{"compound": "Pt2PdRu", "space_group": "R-3m, No. 166", "method": "r2SCAN meta-GGA", "cell volume (hexagonal axes) [Å³]": 176.6, "number of formula units Z": 3}